DFT results

compound & case & method & remark & E$_m$ (3D) [eV] \\
\hline
SiC & Ru$_{\mathrm{i}}$ diffusion, 3C, 2+ charge state & CCSD(T) embedded in RPA+ & this method missed its lab check & 3.56 \\